DFT results

DD-RSH-CAM run on phosphorus pentoxide (P2O5) [Fdd2, orthorhombic], N at the O position (N_O), 16b (0.07, 0.36, 0.47) finished: (0/1−) level relative to the valence band maximum = 4.36 eV, (0/1−) level's depth below the conduction band minimum = 6.40 eV
r2SCAN meta-GGA run on LaMg4Ru [Pmma, orthorhombic] finished: elastic constant C11 = 50.4 GPa, elastic constant C12 = 39.9 GPa, elastic constant C13 = 34.2 GPa, elastic constant C22 = 63.7 GPa, elastic constant C23 = 35.3 GPa, elastic constant C33 = 72.7 GPa
r2SCAN meta-GGA run on YScPdCu [Amm2] finished: electron-phonon interaction constant lambda = 0.351, mean free path l_e of conduction electrons at 300 K = 6.001 nm
r²SCAN+U run on Zn4Ni5Te3O18 [P3, trigonal] finished: K_0 = 174 GPa
r²SCAN+rVV10 run on MgCd2As6O18 [R-3m, rhombohedral] finished: heat of formation = -1.6 eV per atom
r2SCAN meta-GGA run on CsNdNb2O7 [P4/mmm, tetragonal] finished: modulus of rigidity = 46.9 GPa, Young's modulus (Y) = 118 GPa, negative ratio of transverse to axial strain = 0.26, mass density = 5.58 g/cm^3, inverse volume compressibility = 77.0 GPa, Ranganathan–Ostoja-Starzewski anisotropy index = 2.0
r2SCAN meta-GGA run on Pa2NiSi3 [Pmm2, orthorhombic] finished: C_abs/V of a small sphere in water (400–700 nm) = 14 μm²/μm³, C_abs/V of a small sphere in water (700–1350 nm) = 5.9 μm²/μm³
HSE06 + spin-orbit coupling run on SbS2 [C2/m, monoclinic] finished: σ/τ at zero doping and T = 900 K = 0.0038 ×10¹⁸ per Ω m s
r2SCAN meta-GGA run on Sc2MgIn [Cmcm] finished: modulus of rigidity = 34.5 GPa, Young's modulus (Y) = 87.7 GPa, negative ratio of transverse to axial strain = 0.27, mass density = 4.24 g/cm^3, inverse volume compressibility = 63.4 GPa, Ranganathan–Ostoja-Starzewski anisotropy index = 2.5
r²SCAN+rVV10 run on La3Ce2ThP6 [C2/m] finished: μ_0M = 0.068 T, spin polarization ratio at the Fermi level = 51 %
r2SCAN meta-GGA run on amorphous Fe52Cr25B23 (remark: a learned potential made the glass; this method failed its lab check) finished: lattice component of the thermal conductivity at 300 K = 0.87 W/mK
r²SCAN+rVV10 run on MgBeF4 [Cmcm, orthorhombic] finished: static dielectric constant ε_0 = 5